Computed values

Within r2SCAN, against HSE06's band edges, Fe on In's site in stannite CuZn2InS4 (I-42m) is found to have a defect acceptor level above the valence band edge of 1.32 eV and a deepest defect level measured from the nearest band edge of 0.73 eV.
Within r2SCAN + spin-orbit coupling, hafnium diarsenide (Pnma) (remark: The undoped crystal's own electrons and holes change the coefficient by 10 μV/K or more up to 10²⁰ per cm³ at 300 K, up to 10²⁰ at 600 K and up to 10²¹ at 900 K, and the second set's often at heavier doping and lower temperature too. Those values, of which some even have their sign reversed, hang on the overlap, and on giving electrons and holes the same relaxation time. r2SCAN can close a real gap) is found to have a thermoelectric power of the undoped crystal at room temperature with density-of-states scattering of 12 μV/K, a thermoelectric power of the undoped crystal at 600 K with density-of-states scattering of 15 μV/K and a thermoelectric power of the undoped crystal at 900 K with density-of-states scattering of 19 μV/K.
the BaSO₄(001)–Cu(111) interface was studied in r2SCAN+rVV10, where its interlayer distance at the interface equals 2.31 Å.
the Ti₂O(01-11)/Ba₄Ta₂O₉(0001) interface was studied in r2SCAN+rVV10, where its shortest interatomic distance across the interface equals 2.06 Å.
magnesium ditantalate (Pmn2₁) was studied in DFT-r2SCAN, where its gravimetric heat capacity at constant volume (298 K) equals 0.350 J/g·K.
Within DFT-r2SCAN, RhIrZn₂ intermetallic (Cm) is found to have a hyperbolic spectral bandwidth Δ(ħω) of 0.00 eV and a mean imaginary dielectric constant ε₂ due to interband transitions at wavelengths of 800 to 2500 nm of 36.
Within PET-OMAD-S (machine-learned potential), tungsten monophosphide (P6₃/mmc) (starting from the NiAs-type structure) is found to have an energy difference ΔE with respect to the Pnma phase of 48.59 meV/atom.
Ni₉InSn₂ intermetallic (P4/mmm) was studied in MACE-MPA-0 (machine-learned potential), where its formation enthalpy equals -0.14 eV atom⁻¹.
EuPd₂Bi₂ intermetallic (P4/nmm) was studied in r2SCAN+rVV10, where its calculated E_gap with SO coupling equals 0.00 eV.
zirconium gallium tin nitride (Zr₄GaSnN₂) (P-6m2) was studied in MACE-MPA-0 (machine-learned potential), where its lowest optical phonon frequency at Γ (imaginary shown as negative) equals 70.40 1/cm.
C₂H₃O₇PU (P2₁/c) was studied in DFT-HSE06, where its calculated single-layer band gap equals 4.31 eV.
Within r2SCAN+U shifted to the HSE06 gap, barium chromium hafnium oxide (Ba₃CrHf₂O₉) (C2/m) is found to have a calculated absorption onset energy minus bandgap of 0.57 eV, a photon energy hν at the 10 per micron onset of direct absorption of 3.56 eV, a direct optical absorption coefficient α at λ = 589 nm of 0.00 per μm and an ideal solar cell efficiency for a 0.5 μm thick absorber with direct absorption only of 7.1 %.
Mg₄In₄Sn₅ intermetallic (I4/m) was studied in DFT-r2SCAN, where its real part of the dielectric constant at a wavelength of 633 nm equals -37 and its imaginary permittivity ε″ at 633 nm equals 23.
erbium cadmium germanide (Er₂CdGe₂) (P4/mbm) was studied in DFT-r2SCAN, where its plasma energy ħω_p equals 3.1 eV, its v_F,rms equals 0.54 ×10⁶ m/s, its total density of states at E_F (spin up + spin down) equals 0.27 per eV per atom, its dimensionless electron–phonon coupling (EPC) strength λ equals 0.28, its transport e-ph coupling strength (λ_tr) equals 0.31 and its energy below which phonons contribute 50% of the transport coupling constant λ_tr equals 13 meV.
Within SOGGA, NiAl₂ intermetallic (Fm-3m) is found to have a lowest optical phonon frequency at Γ (imaginary shown as negative) of 283.0 1/cm.
Within r2SCAN+rVV10, a (001)-oriented I-copper tungsten sulfide surface (I-42m) (2 S termination above Cu₂W) is found to have an outward shift δz of outer S atoms with respect to mid-slab of 0.02 Å.
Within DFT-r2SCAN, Sc₂GeO₅ (C2/c) is found to have a dE_g/dP of 30.0 meV/GPa, a calculated volumetric deformation potential of the energy gap of -4.58 eV, a calculated volume deformation potential of the minimum direct band gap of -4.40 eV and a B of 153 GPa.
Neutral C_Al in titanium molybdenum aluminum carbide (TiMoAlC) (P6₃mc) (vs. pure elements, 32 atoms/cell) was studied in DFT-PBEsol, where its ΔE_f equals 4.27 eV.
The (20-21) surface plane of Ti₃Mn₂Rh intermetallic (P-3m1) was studied in DFT-r2SCAN, where its work function φ equals 3.65 eV.
normal spinel magnesium thioindate was studied in DFT-r2SCAN, where its dE_g/dP equals 3.7 meV/GPa, its calculated volumetric deformation potential of the energy gap equals -0.27 eV, its calculated volume deformation potential of the minimum direct band gap equals -0.27 eV and its B equals 72.5 GPa.
Within r2SCAN with HSE06 band edges, Va_O in fergusonite lutetium orthoniobate (C2/c) (8f (0.25, 0.03, 0.79), growth conditions giving the lowest defect formation energy) is found to have a defect formation energy ΔH_D,q (q = +2, E_F = E_V) of -5.53 eV, a defect formation energy ΔH_D,q (q = +1, E_F = E_V) of -2.19 eV, a defect formation energy ΔH_D,q (q = 0, E_F = E_V) of 1.65 eV and a defect formation energy ΔH_D,q (q = -1, E_F = E_V) of 6.26 eV.
W on Ge's site in diamond-cubic Ge (Fd-3m) (in the growth that favours it most) was studied in r2SCAN with HSE06 band edges (remark: further charges may be stable), where its defect formation energy E^f for a mid-gap Fermi level equals 3.46 eV.
NbCo₂ intermetallic (Immm) was studied in AM05, where its net spin moment equals 0.49 μB per atom.
The Y_Hf–N_O complex in monoclinic hafnium dioxide (P2₁/c) was studied in DFT-HSE06 (remark: the host may rearrange around N_O–Y_Hf(+1)), where its metastable E(+/0) - E_VBM equals 2.06 eV and its metastable E_CBM - E(+/0) equals 3.62 eV.